DFT results

Mg14CrVO16 in P4/mmm was studied in r²SCAN+U shifted to the HSE06 gap, where its static refractive index n(0) equals 1.72, its electronic part of the relative permittivity (εel) equals 2.96, its refractive index at 589 nm equals 1.74, its birefringence Δn at long wavelengths equals 0.009, its double refraction for 589 nm light equals 0.010 and its constringence equals 62.
Within r²SCAN+rVV10 shifted to the HSE06 gap, Rb3BP2 in C2/c is found to have a static refractive index n(0) of 2.13, an electronic part of the relative permittivity (εel) of 4.54, a refractive index at 589 nm of 2.36, a birefringence Δn at long wavelengths of 0.569, a double refraction for 589 nm light of 0.888 and a photon energy hν at the 1 per micron onset of direct absorption of 2.74 eV.
AsSe6IF6 in P2/c was studied in r²SCAN+rVV10 shifted to the HSE06 gap, where its static refractive index n(0) equals 2.36, its electronic part of the relative permittivity (εel) equals 5.55, its refractive index at 589 nm equals 2.71, its birefringence Δn at long wavelengths equals 0.335, its double refraction for 589 nm light equals 0.738 and its photon energy hν at the 1 per micron onset of direct absorption equals 2.37 eV.
C18H8CuF4N2O4 in P-1 was studied in r²SCAN+rVV10 shifted to the HSE06 gap, where its static refractive index n(0) equals 1.77, its electronic part of the relative permittivity (εel) equals 3.14, its refractive index at 589 nm equals 1.81, its birefringence Δn at long wavelengths equals 0.306, its double refraction for 589 nm light equals 0.345 and its constringence equals 25.